Calculated properties

| Crystal | Space group | Method | Result |
|---|---|---|---|
| cubic VIr3 (110) on a cubic AlSb (110) substrate | - | r2SCAN+rVV10 | shortest distance across 2.44 Å; interface dipole 0.167 eV |
| Sr2Co2Ge2C | C2/m | r2SCAN meta-GGA | shear modulus 38.2 GPa; Young's modulus 95.1 GPa; Poisson ratio 0.24; density 5.62 g/cm³; hydrostatic bulk modulus 60.1 GPa; universal anisotropy index 1.2 |